DFT results

Q: What does r2SCAN give for In5Ga6Sn (C2/m, #12)?
A: The cell volume V is 536.2 Å³ and the number of atoms in the cell is 24.

Task: estimate the r2SCAN result for Mg4GaSn5 (P4/mmm).
Answer: cell volume V 234.2 Å³ and number of atoms in the cell 10

Task: estimate the N12 result for AlBiO3 (C2/m, #12).
Answer: cell volume V 239.0 Å³ and number of formula units Z 4

Task: estimate the r2SCAN result for Sr4Ni3O9 (Imm2, #44).
Answer: cell volume V 402.9 Å³ and number of formula units Z 2

Q: What does r2SCANh give for As4O9 (R-3m, #166)?
A: The cell volume V (hexagonal axes) is 890.8 Å³ and the number of formula units Z is 6.

Q: What does r2SCAN+rVV10 give for ScTaO3S (P-1, #2)?
A: The cell volume V (Z = 4) is 320.2 Å³ and the volume per atom is 13.34 Å³.

Q: What does HSEsol give for Rb4LiSn8TeBr3Cl16 (P1, #1)?
A: The cell volume V is 1007 Å³ and the number of formula units Z is 1.

Q: What does BEEF-vdW give for MnCo (Pnma, #62)?
A: The cell volume V (8 atoms) is 83.78 Å³.

Q: What does r2SCAN give for V5Cu (P4/mmm, #123)?
A: The cell volume V is 78.14 Å³, the number of atoms in the cell is 6 and the volume per atom is 13.02 Å³.

Task: estimate the LDA result for GaSe (P-6m2).
Answer: cell volume V 187.8 Å³, number of formula units Z 4 and volume per atom 23.47 Å³

Task: estimate the r2SCAN result for Ti5V2FeC8 (I4/mmm, #139).
Answer: cell volume V (Z = 2) 305.6 Å³ and volume per atom 9.550 Å³

Task: estimate the rev-vdW-DF2 result for SbPS3 (Pmn21, #31).
Answer: cell volume V 452.6 Å³ and number of atoms in the cell 20

Task: estimate the PBEsol result for Lu2NbVO8 (C2).
Answer: cell volume V 276.7 Å³ and number of atoms in the cell 24

Task: estimate the r2SCAN result for GaHSe (P42/mmc, #131).
Answer: cell volume V (6 atoms) 95.40 Å³

Task: estimate the MACE-MPA-0 (machine-learned potential) result for FePd3Cu (Cmcm, #63).
Answer: cell volume V 284.0 Å³ and number of atoms in the cell 20

Q: What does PET-OMat-S (machine-learned potential) give for NbSiC2 (P3m1, #156)?
A: The cell volume V (Z = 3) is 149.5 Å³ and the volume per atom is 12.46 Å³.

Task: estimate the r2SCAN result for Cu3Mn3O8 (C2/m, #12).
Answer: cell volume V 281.4 Å³ and number of atoms in the cell 28

Q: What does PBE give for Ru4Ge3C (R3, #146)?
A: The cell volume V (hexagonal axes) is 333.7 Å³ and the number of atoms in the cell is 24.

Task: estimate the r2SCAN+rVV10 result for K2NpPuSe4 (P2/m, #10).
Answer: cell volume V (Z = 1) 241.0 Å³ and volume per atom 30.13 Å³

Q: What does SevenNet-l3i5 (machine-learned potential) give for SrRuS3 (Pm-3m, #221)?
A: The cell volume V (Z = 1) is 108.4 Å³.

Q: What does r2SCAN give for V4InGaC2 (P-6m2)?
A: The cell volume V is 100.1 Å³ and the number of formula units Z is 1.

Q: What does PET-OMat-S (machine-learned potential) give for SnCdSTe (R3m, #160)?
A: The cell volume V (hexagonal axes) is 325.9 Å³ and the number of formula units Z is 3.

Q: What does r2SCAN+D3(BJ) give for SbPTeSe2 (Cm, #8)?
A: The cell volume V is 550.5 Å³ and the number of formula units Z is 4.

Q: What does HSEsol give for Ba15CrSn8Te24 (P1)?
A: The cell volume V is 1890 Å³ and the number of formula units Z is 1.

Q: What does r2SCAN+D3(BJ)-ATM give for Zr3NbCu2 (P4/mmm)?
A: The cell volume V (Z = 1) is 109.1 Å³.

Q: What does r2SCAN+rVV10 give for Ti3TaIn2 (Cmmm, #65)?
A: The cell volume V is 218.6 Å³ and the number of formula units Z is 2.

Task: estimate the SevenNet-l3i5 (machine-learned potential) result for Ta2Se5 (Cmmm, #65).
Answer: cell volume V 403.1 Å³ and number of formula units Z 2

Q: What does PBE give for ScGaAlN3 (I4mm, #107)?
A: The cell volume V is 120.4 Å³ and the number of formula units Z is 2.

Task: estimate the PBEsol result for CdPbF4 (P4/mmm, #123).
Answer: cell volume V (6 atoms) 89.55 Å³

Task: estimate the SevenNet-l3i5 (machine-learned potential) result for BaPbZr2O6 (Pmm2).
Answer: cell volume V 153.7 Å³ and number of formula units Z 1

Task: estimate the PBE result for rock-salt VC (Fm-3m).
Answer: cell volume V 72.34 Å³, number of formula units Z 4 and volume per atom 9.043 Å³

Q: What does PET-OMat-S (machine-learned potential) give for L12 MnNi3 (Pm-3m, #221)?
A: The cell volume V is 44.98 Å³ and the number of formula units Z is 1.